Simulation summary

crystal  space group  theory  result
AgHC₂O₂  P2₁/c, no. 14  r²SCAN+rVV10  unit cell volume 254.2 Å³; number of formula units Z 4
HfWGeSi₃  P4mm, no. 99  DFT (r2SCAN)  unit cell volume (Z = 1) 90.15 Å³
AlB2-type erbium disilicide  -  LAK  unit cell volume (3 atoms) 55.77 Å³
SrCa2Ti2O7  I4/mmm  hybrid DFT (HSE06)  unit cell volume 291.6 Å³; number of atoms in the cell 24
LaYNb2O8  C2  DFT (PBEsol)  unit cell volume (24 atoms) 306.5 Å³
YHf₃N₄  P6₃/mmc, no. 194  DFT (r2SCAN)  unit cell volume (16 atoms) 195.7 Å³
barium oxide (BaO)  P6₃/mmc, no. 194  DFT (PBEsol)  unit cell volume 96.48 Å³; number of atoms in the cell 4
LiAgF₄  C2/m, no. 12  DFT (r2SCAN)  unit cell volume 146.8 Å³; number of formula units Z 2; volume per atom 12.23 Å³